DFT results

| Compound | Symmetry | Functional | Computed band gap [eV] |
|---|---|---|---|
| ordered Cd0.5Zn0.5F2 | I4_1/a, No. 88 | DFT-HSE06 | 5.89 |
| Zn3Mg3Se5Te | P3m1 | evGW@r2SCAN | 2.49 |
| BaCu4S4 | P-3m1, No. 164 | r2SCANh | 0.08 |
| CrRh2Te4 | C2/m, No. 12 | DFT-r2SCAN | 0.00 |